Calculated properties

monoclinic Pb1 Se3 Te1 Zn3 (Pm) was studied in r²SCAN50, where its calculated VBM–CBM gap equals 3.82 eV. double perovskite Ca₃ReO₆ was studied in HSE06, where its calculated VBM–CBM gap equals 1.28 eV.